r2SCAN+rVV10 predicts that orthorhombic Ni<sub>3</sub>B(010) on a cubic SiGe(110) substrate (remark: this method failed a lab check: work of separation) has a work of separation per unit area of 4.40 J/m².
r2SCAN+rVV10 gives Cmcm InI(010) on Pa-3 MgTe2(110) a work of separation per unit area of 0.38 J/m², a minimum distance across the interface d<sub>min</sub> of 2.72 Å and an interfacial dipole shift of -0.61 eV.
r2SCAN+rVV10 predicts that P4/mmm MnPt(110) on R-3m Bi(0001) has a work of separation per unit area of 1.49 J/m², a minimum distance across the interface d<sub>min</sub> of 2.68 Å and a work function of MnPt minus that of Bi of 0.45 eV.
r2SCAN+rVV10 predicts that tetragonal MoSi<sub>2</sub>(001) on a cubic NbO(100) substrate has a work of separation per unit area of 3.94 J/m², a minimum distance across the interface d<sub>min</sub> of 2.44 Å and a work function of MoSi<sub>2</sub> minus that of NbO of 1.56 eV.
r2SCAN+rVV10 gives Fm-3m Au(111) on P-3m1 SrMg2As2(0001) (remark: this method failed a lab check: work of separation) a work of separation per unit area of 1.37 J/m².
r2SCAN+rVV10 gives cubic Li<sub>2</sub>S(110) on a tetragonal CaGeN<sub>2</sub>(001) substrate, lattice match 2 a work of separation per unit area of 1.06 J/m², a minimum distance across the interface d<sub>min</sub> of 1.78 Å and an interfacial dipole shift of 0.322 eV.
r2SCAN+rVV10 predicts that monoclinic Pt<sub>6</sub>Si<sub>5</sub>(001) on an InSe(0001) [P-6m2] substrate (remark: this method failed a lab check: work of separation) has a work of separation per unit area of 0.59 J/m².
r2SCAN+rVV10 predicts that cubic CdTe(110) on a cubic Cu<sub>3</sub>TaSe<sub>4</sub>(110) substrate has a work of separation per unit area of 0.53 J/m², a minimum distance across the interface d<sub>min</sub> of 2.46 Å and an interfacial dipole shift of 0.22 eV.
r2SCAN+rVV10 predicts that cubic ThN(111) on a tetragonal TaO<sub>2</sub>(100) substrate has a work of separation per unit area of 2.56 J/m², a minimum distance across the interface d<sub>min</sub> of 2.20 Å and a work function of ThN minus that of TaO<sub>2</sub> of -0.85 eV.
r2SCAN+rVV10 predicts that cubic Ir(110) on a tetragonal CuAlS<sub>2</sub>(110) substrate (remark: this method failed a lab check: work of separation) has a work of separation per unit area of 2.64 J/m².
r2SCAN+rVV10 gives Ni(001) on LaScO<sub>3</sub>(001) (remark: this method failed a lab check: a work of adhesion's change between two substrates) an interface separation energy of 1.88 J/m², a work of adhesion (limited to the metal's work of cohesion) of 1.88 J/m² and a wetting angle of 111 °.
r2SCAN+rVV10 gives cubic TbAs(100) on a cubic Th(100) substrate a work of separation per unit area of 1.71 J/m², a minimum distance across the interface d<sub>min</sub> of 2.98 Å and a work function of TbAs minus that of Th of 0.349 eV.